DFT results

| Compound | Space group | System | Functional | Remark | Energy relative to the Pm order [meV/atom] |
|---|---|---|---|---|---|
| triclinic ordered MoSe1.5Te0.5 | P-1, No. 2 | P-1 order with 46% unlike pairs | optB88-vdW | doubtful: it includes the strain energy of another functional's geometry | 29.47 |